Computed values

At the Boltzmann equation in the hybrid HSE06 level, Ba2FeSbO6 (Fm-3m, no. 225) (temperature: 300) (remark: without scattering by spins) shows a HSE06 lattice thermal conductivity κ_lat at 300 K, averaged over x, y and z of 6.1 W m-1 K-1, a lowest principal lattice thermal conductivity (LTC) at 300 K from an HSE06 phonon BTE calculation of 6.13 W m-1 K-1 and a κ_ph anisotropy ratio (max/min, 300 K, HSE06-BTE) of 1.00.
According to HSE06, Yb2RuH6 (Fm-3m, no. 225) has a high-frequency relative permittivity of 5.18, a real part of the refractive index of 2.28, a Δn of 0.000, a reflectance R (hν < E_g) of 0.152 and an optical polarizability of 12.6 Å³ per formula unit.
According to N12, Cd3HgS2Te2 (P3m1) (-1% uniaxial strain along [0001]) has a lowest q = 0 optical phonon frequency ν_opt (minus sign if imaginary) of 20.48 cm^-1.
According to r2SCAN+rVV10, C12H10ClIN2 (P-1, no. 2) has a Pugh ratio (K/G) of 2.93, a speed of longitudinal sound waves of 3.08 km/s, a sound velocity v_T (shear mode) of 1.49 km/s, a Debye sound velocity v_D of 1.68 km/s, a Debye temperature of 222 K and a glass limit of κ_lat of 0.67 W m-1 K-1.
At the HSE12s level, K3NbO2SeS (Cmm2) shows a calculated energy gap of 3.90 eV.
At the r2SCAN level, the (110) surface of B2 MnNi (Pm-3m) shows a vacuum work function of 4.59 eV.
At the r2SCAN level, Rh2RuO6 (P42/mnm, no. 136) shows a main component V_zz of the EFG tensor at Rh of -4.30 ×10²¹ V/m², an electric field gradient asymmetry η at the rhodium nucleus of 0.39, a main component V_zz of the EFG tensor at Ru of 15.6 ×10²¹ V/m², an electric field gradient asymmetry η at the ruthenium nucleus of 0.97, a Ru quadrupolar coupling magnitude of 174 MHz and a highest nuclear quadrupole resonance frequency of ruthenium of 46.1 MHz.
At the r2SCAN with HSE06 band edges level, PtGe on InAlAs2(001) (remark: this method failed a lab check: a barrier's change between two contacts on one III–V crystal; this method failed a lab check: a barrier's change between two nitrides or other such compounds on Si or Ge) shows a Schottky barrier height for electrons of 0.62 eV and a Schottky barrier height for holes of 0.74 eV.
At the HSE06 level, C on Si's site next to C on Si's site in 4H-SiC (P63mc) shows a M_tot (q = +2) of 0 μ_B, a M_tot (q = +1) of 1 μ_B and a M_tot (q = 0) of 0 μ_B.
At the PET-OMat-S (machine-learned potential) level, Ba4Pd4Li3CdZn4 (R3m) shows a V/N of 25.8 Å3/atom.
At the r2SCAN level, LaInO3 (P63cm, no. 185) shows a max. EO coefficient r_ij of 1.42 pm/V, a maximum electro-optic figure of merit n³r of 12.1 pm/V and a maximum n³r/ε with ε along the applied field of 0.82 pm/V.
At the PBEsol level, LiCaLuF6 (P3, no. 143) (under uniaxial strain of +1.6% in the [1-100] direction, other dimensions fixed) (remark: doubtful: the differences between the cells may be largely numerical noise or rounding) shows a m_e* of 0.55 m_e.
According to PBEsol, the point defect Vac_Rh (q = 0) in Rh4Ni (I4/m, no. 87) (calculated in a cell of 30 atoms) has an electronic density of states near the Fermi level (within about 0.4 eV) of 1.533 states/eV per atom.
According to r2SCAN+rVV10, NiPt2Se6 (C2/m) has a free-carrier plasma frequency of 0.72 eV, a root mean square (RMS) electron velocity on the Fermi surface of 1.99 ×10⁵ m/s, a product of electrical resistivity ρ and carrier mean free path λ of 202 ×10⁻¹⁶ Ω m², a smallest principal plasma frequency of 0.65 eV, a maximum plasma energy ħω_p of 0.81 eV and a figure of merit ρλ along the optimal transport axis of 151 ×10⁻¹⁶ Ω m².
At the PBEsol level, NbCu2 (I4/mmm, no. 139) shows a stiffness matrix element C13 of 149.9 GPa, a stiffness matrix element C33 of 218.8 GPa, a stiffness matrix element C44 of 111.9 GPa, an isotropic Poisson ratio (VRH) of 0.344, a longitudinal sound velocity v_l (polycrystalline) of 5.310 km/s and a S-wave velocity of the polycrystalline material of 2.589 km/s.
According to r2SCAN, Sr4CaGe3 (I4/mcm, no. 140) has a CIELAB lightness L* of 75, a CIELAB red-green coordinate a* of -7, a b* value of -2 and a C*_ab of 7.
According to r2SCAN+U+rVV10, Rb2CoBr4 (Pnma, no. 62) has a density ρ of 3.83 g/cc.
At the r2SCAN level, CaNiRuGe2 (I-4m2, no. 119) shows a Ge 4p electron count per atom (filled states) of 3.1 and an occupied Ge 4p band center relative to the Fermi level of -3.52 eV.
According to r2SCAN+rVV10, KYPaS4 (Imma, no. 74) has a m_e* of 1.90 m_e.
According to SevenNet-0 (machine-learned potential), MgZnSn2As4 (Ama2) has a formation energy from the elements of -0.25 eV per atom.
According to r2SCAN, ZnGa3ON3 (P1) has a hole mass m_h at 26° off the b-axis of 0.86 m_e, a valence-band hole effective mass at an angle of 26° to the reciprocal axis a* of 1.4 m_e and a m_h* (∥ c) of 27 m_e.
At the HSE06 level, ThTi2O6 (C2/c, no. 15) shows a total (electronic + ionic) dielectric constant of 32.9.
At the r2SCAN level, D022 NbPd3 (I4/mmm) shows a fraction of the positive contribution to thermal expansion canceled by modes with negative Grüneisen parameters at 300 K (r2SCAN) of 0.00 %, a fully quasi-harmonic mean linear thermal expansivity at T = 300 K computed with r2SCAN of 10.5 ppm/°C and a thermal stress σ_th per kelvin on Si (α from r2SCAN) of 2.46 MPa/K.
At the r2SCAN level, Y2TeO6 (P212121, no. 19) (temp. 600 K) shows a lattice contribution to the thermal conductivity along a within one grain of size 100 nm of 2.0 W m-1 K-1, a b-axis κ_ph within one 100 nm crystallite of 1.9 W m-1 K-1 and a lattice contribution to the thermal conductivity along c within one grain of size 100 nm of 1.9 W m-1 K-1.
According to r2SCAN+U, K2MnPO3F4 (P21/c, no. 14) has a modulus of rigidity of 12.5 GPa, an elastic modulus (E) of 33.3 GPa, a Poisson's ratio of 0.33, a density ρ of 2.80 g/cc, a bulk modulus of elasticity of 32.0 GPa and a universal anisotropy of 0.64.
According to r2SCAN, Tl4SiO4 (I-4, no. 82) has a density ρ of 7.56 g/cc, an energy relative to competing phases of 68 meV/atom and an energy of cohesion of 4.16 eV per atom.
At the r2SCAN+rVV10 with HSE06 band edges level, a PrMg (110) contact on P (010) (remark: this method failed a lab check: a barrier's change between two metals on one substrate; 4f levels left out) shows a Schottky barrier height for electrons of 0.26 eV and a Schottky barrier height for holes of 0.13 eV.
At the HSE06 level, a (100)-oriented surface of BeAg2SnSe4 (I-4, no. 82) (8.8-Å-thick slab) shows a surface electron affinity (EA) of 3.67 eV.
According to r2SCAN with HSE06 band edges, the point defect Mg_La in H-LaBO3 (in the growth limit that most favours this defect) (remark: further charges may be stable) has an E_form at the VBM (q = 0) of 2.66 eV and an E_form at the VBM (q = -1) of 3.92 eV.
According to r2SCAN, V2NiRh3 (Cmmm, no. 65) has a hyperbolic spectral bandwidth Δ(ħω) of 0.00 eV and a mean ε2 over 800–2500 nm (interband only, no Drude term) of 66.
At the r2SCAN level, the (111) surface of Na8BeAl4Si7O24Cl2 (P-4) (remark: may be polar) shows a surface energy γ of 1.05 J m-2.
According to r2SCAN+rVV10, Na6SbP (P-6m2, no. 187) has an electron effective mass m_n* (density of states) of 0.13 m_e, a N_C (300 K) of 1.2e+18 per cm³, a ΔE to next CB of 1.92 eV, a hole effective mass of 1.3 m_e, a hole DOS effective mass of 3.4 m_e and an effective DOS N_v (T = 300 K) of 1.6e+20 per cm³.